{"formula": "CInV2", "sg": "#194", "xc": "SCAN+rVV10", "remark": "doubtful: it includes the strain energy of another functional's geometry", "energy of formation [eV per atom]": -0.5}
{"formula": "ScB2(11-20) (P6/mmm) on top of Cu2ZnSnS4(100) (I-4)", "xc": "r2SCAN+rVV10", "shortest distance across [Å]": 1.91, "interface dipole [eV]": -1.03}
{"formula": "Pd2Au2Sn", "sg": "I4/mmm", "xc": "BEEF-vdW", "energy of formation [eV per atom]": -0.3}
{"formula": "CoMg2O8Ta2", "sg": "#15", "xc": "r2SCAN+U", "energy above hull [meV/atom]": 17, "density [g/cm³]": 6.87, "formation energy with spin-orbit coupling [eV/atom]": -2.891}
{"formula": "IrNbTa2", "sg": "#225", "xc": "DFT-r2SCAN", "volume [Å³ per atom]": 17}
{"formula": "PdPt4Ta", "sg": "#12", "xc": "DFT-r2SCAN", "field gradient Vzz (Ta) [×10²¹ V/m²]": 10.5, "field gradient's asymmetry (Ta)": 0.40, "quadrupole coupling size (Ta) [MHz]": 803, "highest NQR line (Ta) [MHz]": 169, "field gradient Vzz (Pd) [×10²¹ V/m²]": 7.97}
{"formula": "O7Ti2Zn3", "sg": "#36", "xc": "DFT-HSE06", "computed band gap [eV]": 4.2}
{"formula": "Pt9Sb2Zn", "sg": "#123", "xc": "DFT-r2SCAN", "states at Fermi level with spin-orbit coupling [per eV per atom]": 0.43}
{"formula": "BiGaY2", "sg": "#63", "xc": "r2SCAN+rVV10", "mean interband ε2 from 800 to 2500 nm": 16}
{"formula": "C5H10Cl4N3O2P3", "sg": "#2", "xc": "r2SCAN+rVV10", "nearest neighbours (C–H) [Å]": 1.09, "nearest neighbours (C–O) [Å]": 1.46, "nearest neighbours (C–C) [Å]": 1.52, "nearest neighbours (P–N) [Å]": 1.57, "nearest neighbours (P–O) [Å]": 1.57, "nearest neighbours (P–Cl) [Å]": 2.00}
{"formula": "BiF7Ge", "sg": "#4", "case": "p-type transport", "xc": "HSE06 + spin-orbit coupling", "highest power factor over relaxation time (300 K) [×10¹⁰ W/(m K² s)]": 5.7, "highest power factor over relaxation time (600 K) [×10¹⁰ W/(m K² s)]": 16, "highest power factor over relaxation time (900 K) [×10¹⁰ W/(m K² s)]": 24}
{"formula": "MgHg2Se3", "sg": "Imm2", "case": "Ni on Mg's site", "xc": "r2SCAN+rVV10 with HSE06 band edges", "zero phonon line (electron capture at charge +1) [eV]": 0.82, "relaxation energy (electron capture at charge +1) [eV]": 0.27, "mean phonon energy (electron capture at charge +1) [meV]": 18, "lower bound on the Huang Rhys factor (electron capture at charge +1)": 14.7, "classical barrier to nonradiative capture (electron capture at charge +1) [eV]": 0.29, "emission peak if radiative (electron capture at charge +1) [eV]": 0.55}
{"formula": "Ag2MgZn", "sg": "#225", "case": "(100) face, terminated by 2 Ag, with MgZn beneath and, on the other side, MgZn-terminated, with 2 Ag beneath", "xc": "DFT-r2SCAN", "mean surface energy [J/m²]": 1.12, "mean tensile surface stress averaged over directions [N/m]": 1.2}
{"formula": "Be2PN3", "sg": "Cc", "xc": "DFT-r2SCAN", "density [g/cm³]": 3.24, "energy above competing phases [meV/atom]": -161, "cohesive energy [eV/atom]": 5.39}
{"formula": "CdZn7", "sg": "Fm-3m", "xc": "DFT-r2SCAN", "energy of formation [eV per atom]": 0.1}
{"formula": "CdNiO6Te2", "sg": "#1", "xc": "r2SCAN+U", "net moment [μB per atom]": 0.0}
{"formula": "chlorine interstitial at the PtSi(110)/Si0.5Ge0.5(111) interface", "case": "1.25×10¹⁴ per cm²", "xc": "DFT-HSE06", "remark": "the Fermi level reaches a band edge; a lone dopant may differ; an idealized interface; the same calculation in r2SCAN failed its lab check", "shift of the electron barrier (doped less clean) [eV]": -0.12}
{"formula": "Co2Mg3Sc2", "sg": "#65", "xc": "DFT-r2SCAN", "elastic constant (C11) [GPa]": 85.7, "elastic constant (C12) [GPa]": 45.1, "elastic constant (C13) [GPa]": 52.1, "elastic constant (C22) [GPa]": 81.6, "elastic constant (C23) [GPa]": 31.2, "elastic constant (C33) [GPa]": 95.3}
{"formula": "MoO6Sr4", "sg": "#15", "xc": "r2SCAN+U", "shear modulus [GPa]": 49.0, "Young's modulus [GPa]": 127, "Poisson ratio": 0.29, "density [g/cm³]": 5.39, "hydrostatic bulk modulus [GPa]": 101, "universal anisotropy index": 0.58}
{"formula": "PbS(100) (Fm-3m)/BaZrO3(100) (Pm-3m) heterojunction, lattice match 3", "xc": "r2SCAN+rVV10 with HSE06 band edges", "valence offset (film less substrate) [eV]": 2.49, "conduction offset (film less substrate) [eV]": -1.75}
{"formula": "Cl5NaRbY", "sg": "#15", "xc": "r2SCAN+rVV10", "electron mass (at 3° from c) [m_e]": 0.82, "electron mass (at 3° from the normal to the bc plane) [m_e]": 7.0, "electron mass (along b) [m_e]": 24}
{"formula": "CuMg6Rh2", "sg": "#136", "xc": "DFT-r2SCAN", "bulk modulus [GPa]": 77}
{"formula": "TiAl3/InP(100) metal-semiconductor junction", "xc": "DFT-r2SCAN", "interface energy [J/m²]": 0.79}
{"formula": "AsI3Na", "sg": "#12", "xc": "r2SCAN+rVV10", "quadrupole coupling size (As) [MHz]": 170, "highest NQR line (As) [MHz]": 86.4}
{"formula": "Ba2Br8CeRb", "sg": "#10", "xc": "r2SCAN+U", "distance to the next valence band of its spin [eV]": 0.93, "distance to the valence top of the other spin [eV]": 0.93}
{"formula": "CsRbTe5", "sg": "#8", "xc": "r2SCAN+rVV10", "energy above hull [meV/atom]": 4, "cohesive energy [eV/atom]": 2.68, "density [g/cm³]": 5.03, "formation energy with spin-orbit coupling [eV/atom]": -0.657}
{"formula": "Ag2AlGaSe4", "sg": "#82", "case": "at 300 K", "xc": "r2SCAN+rVV10", "frequency below which heat is carried (50%) [cm-1]": 37, "frequency below which heat is carried (90%) [cm-1]": 111}
{"formula": "Cs3Pu2Se6Y", "sg": "#12", "xc": "r2SCAN+rVV10 shifted to the HSE06 gap", "refractive index at 589 nm (nearly perpendicular to the ab plane)": 2.20, "refractive index at 589 nm (at 3° from a)": 2.37, "refractive index at 589 nm (along b)": 2.40}
{"formula": "AuPdZr2", "sg": "#225", "xc": "DFT-r2SCAN", "density of states within about 0.2 eV of the Fermi level [states/eV per atom]": 1.125, "mean Fermi velocity [10⁵ m/s]": 4.113}
{"formula": "CaPt2Zr2", "sg": "#139", "xc": "MS1", "density of states within about 0.2 eV of the Fermi level [states/eV per atom]": 0.458}
{"formula": "SrWON2", "sg": "P1", "case": "F on O's site, site 1a at 0.49 0.0 0.04, in equilibrium with the phases into which the crystal would decompose", "xc": "r2SCAN with HSE06 band edges", "remark": "further charges may be stable", "formation energy with Fermi level at valence band top (charge +1) [eV]": -0.98, "formation energy with Fermi level at valence band top (charge -1) [eV]": 1.64}
{"formula": "Ca3PdCu", "sg": "P21/m", "xc": "DFT-r2SCAN", "energy of formation [eV per atom]": -0.3}